When V15MoFe4 (P4/mmm) is calculated with r2SCAN, the unscreened plasma frequency is 4.32 eV, the root mean square (RMS) electron velocity on the Fermi surface is 3.23 ×10⁵ m/s, the ρ·λ is 9.98 ×10⁻¹⁶ Ω m², the plasma frequency along the direction where it is lowest is 3.68 eV, the highest plasma frequency ωp in any direction is 4.61 eV and the best-axis ρλ is 8.96 ×10⁻¹⁶ Ω m².